First-principles data

[r2SCAN] platinum silicide Pt₂Si₃ (space group #194): product of resistivity and electron mean free path along the least favourable axis = 20.6 ×10⁻¹⁶ Ω m²
[r2SCAN] ZrIn₂ intermetallic (space group #65): B_0 = 90 GPa
[r2SCAN+rVV10] Sr₅Si₂As₆ (space group #55): V_zz at the Si nucleus = -2.25 ×10²¹ V/m², electric field gradient asymmetry η at the silicon nucleus = 0.33
[HSE06] NiAs-type aluminum arsenide (space group #194), inner-shell 3d5/2 electrons of As atoms: XPS binding energy referenced to E_F = 39.82 eV
[r2SCAN shifted to the HSE06 gap] copper rhodium oxide Cu₃RhO₆ (space group #146): calculated onset energy in excess of the band gap E_g = 0.17 eV, energy at which direct absorption first reaches 10 per micrometre = 1.31 eV, direct-transition absorption coefficient α(589 nm) = 82 per μm, ideal solar cell efficiency η (thickness L = 0.5 μm, direct absorption) = 27.0 %
[HSE06] wurtzite GaN (space group P63mc), Ca on Ga's site next to a vacancy of Ga (remark: Ca_Ga–v_Ga(-4) may not be converged; Ca_Ga–v_Ga can rearrange into a lower defect; shallow levels aren't counted): lowest stable charge state = -4 e
[r2SCAN with HSE06 band edges] calcium titanium oxide CaTi₂O₅ (space group #55), N_O center, site 4h at 0.16 0.07 0.5 (remark: further charges may be stable): (3+/1+) level relative to the valence band maximum = 1.40 eV, (3+/1+) level's depth below the conduction band minimum = 2.90 eV, (1+/1-) level relative to the valence band maximum = 2.00 eV, (1+/1-) level's depth below the conduction band minimum = 2.29 eV
[r2SCAN with HSE06 band edges] CaSe₂O₅ (calcium diselenite) (space group #61), V_Ca center, in the growth that favours it most: formation energy in the +2 charge state with the Fermi level at the valence band maximum = 2.32 eV, formation energy in the 0 charge state with the Fermi level at the valence band maximum = 3.62 eV, formation energy in the -1 charge state with the Fermi level at the valence band maximum = 4.47 eV, formation energy in the -2 charge state with the Fermi level at the valence band maximum = 6.32 eV
[HSE06 + spin-orbit coupling] barium lanthanum silver sulfide Ba₂LaAg₅S₆ (space group #12), free carriers (electrons): thermoelectric power (TEP) at 300 K with doping of 1e+18 per cubic centimetre = -468 uV/K, thermoelectric power (TEP) at 300 K with doping of 1e+19 per cubic centimetre = -274 uV/K, thermoelectric power (TEP) at 300 K with doping of 1e+20 per cubic centimetre = -105 uV/K, thermoelectric power (TEP) at 300 K with doping of 1e+21 per cubic centimetre = -16 uV/K
[r2SCAN+rVV10] Sn2(BF4)F3 (space group Pnma), (101) surface, ending in 2 F over B, from the bulk band edges: surface ionisation energy = 7.27 eV
[r2SCAN] TaV₂WMo₅ intermetallic (space group #36): density of states at the Fermi level = 0.50 per eV per atom
[r2SCAN] yttrium germanide Y₂Ge₃ (space group #69): calculated band gap E_g = 0.00 eV